First-principles data

We ran r2SCAN+rVV10 on amorphous Ge6S57Se37 (remark: a learned potential made the glass) and found that its specific heat capacity in the harmonic approximation at 500 K is 0.463 J/(g K) and its specific heat capacity in the harmonic approximation at 600 K is 0.468 J/(g K).
We ran r2SCAN meta-GGA on glassy W70Si13B17 (at.%) (remark: a learned potential made the glass) and found that its specific heat capacity in the harmonic approximation at 500 K is 0.176 J/(g K) and its specific heat capacity in the harmonic approximation at 600 K is 0.179 J/(g K).
We ran r2SCAN+rVV10 on In15Ge23Sb24Te38 glass (at.%) (remark: a learned potential made the glass) and found that its specific heat capacity in the harmonic approximation at 100 K is 0.180 J/(g K), its specific heat capacity in the harmonic approximation at 150 K is 0.201 J/(g K), its specific heat capacity in the harmonic approximation at 200 K is 0.210 J/(g K), its specific heat capacity in the harmonic approximation at 250 K is 0.215 J/(g K), its specific heat capacity in the harmonic approximation at 300 K is 0.217 J/(g K) and its specific heat capacity in the harmonic approximation at 400 K is 0.220 J/(g K).
When amorphous Hf69Sc16Ti15 oxide is calculated with r2SCAN+rVV10 (remark: a learned potential made the glass), the specific heat capacity in the harmonic approximation at 500 K is 0.386 J/(g K) and the specific heat capacity in the harmonic approximation at 600 K is 0.399 J/(g K).
When Ti42Zr22N36 glass (at.%) is calculated with r2SCAN meta-GGA (remark: a learned potential made the glass), the specific heat capacity in the harmonic approximation at 100 K is 0.200 J/(g K), the specific heat capacity in the harmonic approximation at 150 K is 0.301 J/(g K), the specific heat capacity in the harmonic approximation at 200 K is 0.370 J/(g K), the specific heat capacity in the harmonic approximation at 250 K is 0.418 J/(g K), the specific heat capacity in the harmonic approximation at 300 K is 0.450 J/(g K) and the specific heat capacity in the harmonic approximation at 400 K is 0.488 J/(g K).
When amorphous Hf59Sc17Zr15Si9 oxide is calculated with r2SCAN+rVV10 (remark: a learned potential made the glass), the specific heat capacity in the harmonic approximation at 100 K is 0.135 J/(g K), the specific heat capacity in the harmonic approximation at 150 K is 0.207 J/(g K), the specific heat capacity in the harmonic approximation at 200 K is 0.263 J/(g K), the specific heat capacity in the harmonic approximation at 250 K is 0.306 J/(g K), the specific heat capacity in the harmonic approximation at 300 K is 0.338 J/(g K) and the specific heat capacity in the harmonic approximation at 400 K is 0.378 J/(g K).
When SiO2–B2O3 glass (77.3 mol% SiO2, 22.7 mol% B2O3) is calculated with r2SCAN+rVV10 (remark: a learned potential made the glass), the specific heat capacity in the harmonic approximation at 500 K is 1.04 J/(g K) and the specific heat capacity in the harmonic approximation at 600 K is 1.12 J/(g K).
We ran r2SCAN+rVV10 on Ge14Te16Se23S47 glass (at.%) (remark: a learned potential made the glass) and found that its specific heat capacity in the harmonic approximation at 500 K is 0.378 J/(g K) and its specific heat capacity in the harmonic approximation at 600 K is 0.382 J/(g K).
We ran r2SCAN meta-GGA on glassy Fe60Y19Si7B14 (at.%) (remark: a learned potential made the glass) and found that its specific heat capacity in the harmonic approximation at 500 K is 0.445 J/(g K) and its specific heat capacity in the harmonic approximation at 600 K is 0.451 J/(g K).